Computed values

Cd4OF6 [P-42m] | DFT-r2SCAN | unit cell volume (11 atoms) 154.4 Å³
AuSnBi [C2, monoclinic] | DFT-PBEsol | volume of the conventional unit cell (Z = 4) 316.2 Å³
cubic YOH [F-43m] | SG4 | cell volume 143.5 Å³ | number of formula units Z 4 | volume per atom 11.96 Å³
Pb$_2$ZrTiO$_6$ [P4mm, tetragonal] | DFT-PBEsol | unit-cell volume 135.3 Å³ | number of atoms in the cell 10 | volume per atom 13.53 Å³
C$_{26}$H$_{18}$I$_2$N$_2$Pd [P$\bar{1}$, triclinic] | r²SCAN+rVV10 | unit cell volume (Z = 1) 555.2 Å³
NiCu2 [Fmmm] | DFT-PBE | unit cell volume (12 atoms) 138.1 Å³ | volume per atom 11.51 Å³
CoPdNi$_2$ [P$\bar{6}$m2, hexagonal] | EAM (force field) | unit cell volume 48.60 Å³ | number of formula units Z 1 | volume per atom 12.15 Å³
Ta2WCN2 [P-6m2] | PET-OMat-S (machine-learned potential) | volume of the conventional unit cell 65.56 Å³ | number of atoms in the cell 6 | volume per atom 10.93 Å³
TiSiO$_4$ [F$\bar{4}$3m, cubic] | BLYP | unit cell volume (24 atoms) 511.4 Å³
Ir7NiSnGe3 [Cm] | DFT-r2SCAN | volume of the conventional unit cell (Z = 2) 350.4 Å³ | volume per atom 14.60 Å³
BaCu$_2$O$_2$ [I4$_1$/amd, tetragonal] | PET-OMAD-S (machine-learned potential) | unit cell volume (20 atoms) 323.0 Å³
hcp Tb | MACE-MPA-0 (machine-learned potential) (remark: not the ground state) | unit cell volume 64.20 Å³ | number of atoms in the cell 2
Gd$_5$Ru$_3$Zn$_2$ [I2$_1$3, cubic] | PBE+U | cell volume 907.6 Å³ | number of formula units Z 4
Sr$_7$Tl$_6$Br$_2$ [I4/mmm, tetragonal] | r²SCAN+rVV10 | cell volume 963.6 Å³ | number of atoms in the cell 30
Zr$_2$Pt$_2$AlSb [Pmn2$_1$, orthorhombic] | r²SCAN+D3 | conventional cell volume (12 atoms) 246.8 Å³
Nb$_2$C [P$\bar{3}$m1, trigonal] | DFT-r2SCAN | conventional cell volume 42.36 Å³ | number of formula units Z 1 | volume per atom 14.12 Å³
ScInSi$_2$O$_7$ [C2, monoclinic] | DFT-PBEsol | cell volume V (22 atoms) 259.5 Å³
AlInGa4P2Sb4 [Cm] | DFT-r2SCAN | cell volume 648.1 Å³ | number of atoms in the cell 24
Mg$_2$CuAlSe$_4$ [I$\bar{4}$2m, tetragonal] | DFT-PBEsol | unit-cell volume 378.4 Å³ | number of atoms in the cell 16
In$_2$SbAs [P$\bar{4}$m2, tetragonal] | DFT-PBE | volume of the conventional unit cell 131.9 Å³ | number of formula units Z 1 | volume per atom 32.97 Å³
CrPd$_{15}$Zn$_4$ [P4/mmm, tetragonal] | DFT-r2SCAN | cell volume V (20 atoms) 291.2 Å³
MgS [P6$_3$mc, hexagonal] | SevenNet-0 (machine-learned potential) | unit-cell volume (Z = 4) 184.9 Å³
InGaBAlAs$_4$ [Pm, monoclinic] | DFT-HSE06 | cell volume V (8 atoms) 173.6 Å³
RbBiGeS$_4$ [P2$_1$/c, monoclinic] | revPBE | unit-cell volume 913.4 Å³ | number of atoms in the cell 28 | volume per atom 32.62 Å³
Ru$_2$NiCu [R3m, rhombohedral] | DFT-PBEsol | volume of the unit cell (hexagonal axes, Z = 3) 148.5 Å³
NiV2 [Fm-3m] | MACE-MPA-0 (machine-learned potential) | conventional cell volume (Z = 4) 175.2 Å³ | volume per atom 14.60 Å³
PtPdSi [P4/nmm, tetragonal] | r²SCAN+rVV10 | volume of the conventional unit cell (6 atoms) 86.43 Å³
Y$_3$Hf$_2$N$_5$ [R$\bar{3}$m, rhombohedral] | DFT-r2SCAN | cell volume V (hexagonal axes) 396.0 Å³ | number of formula units Z 3
Ba$_3$Ag$_2$Zn$_2$Sb$_4$ [P$\bar{3}$m1, trigonal] | r²SCAN+rVV10 | unit cell volume (11 atoms) 332.9 Å³
InSnBr$_3$ [R3c, rhombohedral] | r²SCAN+rVV10 | cell volume (hexagonal axes) 1014 Å³ | number of atoms in the cell 30
Cu$_2$SOH$_2$ [Pmn2$_1$, orthorhombic] | MACE-MPA-0+D3(BJ) (machine-learned potential) (remark: doubtful: it relaxed to a cell whose proportions differ from the given one's by over 8%) | conventional cell volume 149.6 Å³ | number of atoms in the cell 12
B2 CoAl [Pm-3m] | DFT (LDA) | conventional cell volume (Z = 1) 21.81 Å³ | volume per atom 10.91 Å³